Q: What does MS2 give for ZrIn₆ (space group Fm3̄m, No. 225)?
A: The DOS near E_F (about ±0.2 eV) is 0.518 states/eV per atom.

Q: What does hybrid DFT (HSE06) give for LaCdZnAl2 (space group I-4m2)?
A: The DOS near E_F (about ±0.2 eV) is 0.215 states/eV per atom.

Task: estimate the WC result for ScRuGa (space group P6̄2m, No. 189).
Answer: DOS near E_F (about ±0.2 eV) 0.571 states/eV per atom

Task: estimate the DFT (LDA) result for Ti₂CuAs₄ (space group P4̄m2, No. 115).
Answer: DOS near E_F (about ±0.2 eV) 0.384 states/eV per atom

Q: What does DFT (PBEsol) give for Ti₂AlN (space group P6₃/mmc, No. 194) (sheared by +1.12% between the [0001] and [112̄0] axes)?
A: The DOS near E_F (about ±0.2 eV) is 0.456 states/eV per atom, the ΔE vs. the undeformed cell is 0.681 meV atom⁻¹ and the τ is 1.520 GPa.

Task: estimate the WC result for Hf₄TiN₄ (space group I4/m, No. 87).
Answer: DOS near E_F (about ±0.2 eV) 0.460 states/eV per atom

Q: What does DFT (PBEsol) give for V₄CN₃ (space group Cmm2, No. 35) (in the Ta₄CN₃ lattice)?
A: The DOS near E_F (about ±0.2 eV) is 0.779 states/eV per atom.

Q: What does MS-PBEl give for Heusler ScCu₂In (biaxial ε_∥ = +1%, (001) plane)?
A: The DOS near E_F (about ±0.2 eV) is 0.361 states/eV per atom, the average band velocity magnitude at E_F is 6.241 10⁵ m/s, the ΔE vs. the undeformed cell is 0.734 meV atom⁻¹ and the average of the two in-plane principal stresses (tension taken as positive) is 1.340 GPa.

Task: estimate the DFT (r2SCAN) result for the (010) surface of Ag5Cu4 (space group Fmmm) (8.1 Å film).
Answer: DOS near E_F (about ±0.2 eV) 0.338 states/eV per atom

Task: estimate the SCAN+rVV10 result for Au2Ga2Sn (space group P-3m1).
Answer: DOS near E_F (about ±0.2 eV) 0.380 states/eV per atom

Task: estimate the optB88-vdW result for PtSeTe (space group P3̄m1, No. 164) (-2.25% uniaxial deformation along [11̄00]).
Answer: DOS near E_F (about ±0.2 eV) 0.396 states/eV per atom, ΔE vs. the undeformed cell 3.994 meV atom⁻¹ and uniaxial stress (tension positive) -2.305 GPa

Task: estimate the revTPSS result for IrO2 (space group P42/mnm).
Answer: DOS near E_F (about ±0.2 eV) 0.500 states/eV per atom

Task: estimate the hybrid DFT (HSE06) result for LaRu₂ (space group Fd3̄m, No. 227) (in the LaCo₂ lattice).
Answer: DOS near E_F (about ±0.2 eV) 0.640 states/eV per atom

Q: What does hybrid DFT (HSE06) give for LaZrNi₄Ga₂ (space group P6̄m2, No. 187)?
A: The DOS near E_F (about ±0.2 eV) is 0.530 states/eV per atom.

Task: estimate the PBEsol+SOC result for CrIr2Rh (space group P4/mmm).
Answer: DOS near E_F (about ±0.2 eV) 0.811 states/eV per atom, highest spin magnetic moment among all atomic sites 1.726 Bohr magnetons and maximum magnitude of the site-projected orbital moment 0.044 Bohr magnetons

Task: estimate the LDA+SOC result for WGe (space group P2₁3, No. 198) (-3% uniaxial deformation along [111]).
Answer: DOS near E_F (about ±0.2 eV) 0.609 states/eV per atom